| Compound | Space group | Method | Unit cell volume (Z = 1) [Å³] | Volume per atom [Å³] |
|---|---|---|---|---|
| Mn3Cl2 | P-3m1 | r2SCAN | 101.3 | 20.26 |